{"formula": "tetragonal LuTaO4", "sg": "I41/a", "xc": "HSE06", "calculated E_g^dir [eV]": 6.141}
{"formula": "hexagonal AuZn3", "sg": "P63/mmc", "xc": "r²SCAN", "interband ε_2 at 0.5 eV": 28, "interband ε_2 at 0.75 eV": 22, "interband ε_2 at 1 eV": 17, "interband ε_2 at 1.25 eV": 7.1, "interband ε_2 at 1.5 eV": 3.8, "interband ε_2 at 2 eV": 24}